First-principles data

At the r2SCAN+rVV10 level, non-crystalline Ge0.54Si0.26Ti0.2Ox (remark: a learned potential made the glass) shows a vibrational entropy at 300 K of 2.14 k_B per atom and a zero-point energy (ZPE) of 85.0 meV per atom.